Computed values

Within DFT-r2SCAN, intermetallic Tb3Au3Ga8 (Immm) is found to have a unscreened plasma energy of free electrons of 2.92 eV, a least unscreened plasma energy over polarisations of 2.60 eV, a lowest plasmon of 14.12 eV, a sunlight absorbed by an opaque piece of 38 %, a daylight through a 10 nm film of 13 % and a width of hyperbolic range of 0.00 eV. Within DFT-HSE06, fluorine substituting for sulfur in Cu2MgS3SeSi (Cm) (site 2a at 0.89 0 0.73) is found to have a transition level above valence band (+1/-1) of 1.62 eV and a transition level below conduction band (+1/-1) of 1.06 eV.